Computed values

According to r²SCAN, CsY2Br7 (Cmmm) has a cell volume V (Z = 2) of 727.9 Å³.

At the GGA-PBEsol level, In6BAs7 (R3m, no. 160) shows a cell volume (hexagonal axes, Z = 3) of 1101 Å³ and a volume per atom of 26.21 Å³.

At the GGA-PBEsol level, AgInCuSn (Pm, no. 6) shows a unit cell volume (Z = 2) of 156.3 Å³.

According to CHGNet 0.3.0+D3(BJ) (machine-learned potential), chalcopyrite MgSiAs2 (I-42d) has a unit cell volume of 365.9 Å³ and a number of atoms in the cell of 16.

According to r²SCAN, IrCuB (Fdd2, no. 43) has a unit cell volume of 561.1 Å³ and a number of formula units Z of 16.

At the HSE level, La2Co2GeSi (P4mm, no. 99) (remark: doubtful: it relaxed to a cell whose proportions differ from the given one's by over 8%) shows a unit cell volume of 129.5 Å³ and a number of atoms in the cell of 6.

At the SCAN level, BaCuSF (P4/nmm, no. 129) shows a unit-cell volume (Z = 2) of 150.9 Å³ and a volume per atom of 18.86 Å³.

According to r²SCAN, YHfAg6 (Pmm2, no. 25) has a volume of the conventional unit cell of 151.7 Å³, a number of atoms in the cell of 8 and a volume per atom of 18.96 Å³.

According to r²SCAN, Ca7Co8N8 (P-4m2) has a unit cell volume of 352.1 Å³ and a number of atoms in the cell of 23.

According to PET-OMAD-S (machine-learned potential), Na3As (P63/mmc, no. 194) has a unit-cell volume of 199.0 Å³ and a number of formula units Z of 2.

At the rev-vdW-DF2 level, GaB7N4Sb4 (Pmm2) shows a volume of the conventional unit cell (Z = 1) of 268.7 Å³ and a volume per atom of 16.80 Å³.

According to r²SCAN, Fr3AtI2Br3Cl3 (Cm, no. 8) has a unit cell volume of 969.1 Å³, a number of formula units Z of 2 and a volume per atom of 40.38 Å³.

At the GGA-PBEsol level, Cd5ZnS4Te2 (P3m1, no. 156) shows a cell volume V (12 atoms) of 319.9 Å³ and a volume per atom of 26.66 Å³.

According to GGA-PBEsol, Ag2AuIn6 (I4/mmm, no. 139) has a conventional cell volume of 422.6 Å³ and a number of atoms in the cell of 18.

At the SOGGA level, SrLaPt2P2 (P-3m1, no. 164) shows a volume of the conventional unit cell of 124.7 Å³ and a number of atoms in the cell of 6.

According to GGA-PBE, ScYAl2O6 (P-3m1) has a unit cell volume of 113.0 Å³ and a number of atoms in the cell of 10.